First-principles data

1. Ag<sub>2</sub>La<sub>2</sub>CaSrTe<sub>6</sub> (Pm): HSE06 hybrid DFT volume per atom 32.7 Å3/atom
2. chromium palladium telluride (CrPd<sub>9</sub>Te<sub>2</sub>) (P4/mmm): r2SCAN meta-GGA DOS at E<sub>F</sub> with SOC 0.79 per eV per atom
3. tantalum boride (Ta<sub>2</sub>B) (I4/mcm), uniaxial strain ∥ [100]: +3%: r²SCAN-L average DOS within approximately ±0.2 eV of the Fermi level 0.467 states/eV per atom
4. ZrNi intermetallic (Pnma): r2SCAN meta-GGA magnitude of e²qQ/h at the Ni site 16.1 MHz, highest Ni NQR frequency 8.91 MHz